compound & space group & theory & result \\
\hline
Cr$_{3}$Fe$_{7}$Ni$_{2}$Pd$_{2}$ & P4mm, No. 99 & SevenNet-0 (machine-learned potential) & conventional cell volume 167.9 Å³; number of atoms in the cell 14; volume per atom 12.00 Å³ \\
Hf$_{2}$CuPd & Fm$\bar{3}$m, No. 225 & HSE06 & conventional cell volume (16 atoms) 284.3 Å³ \\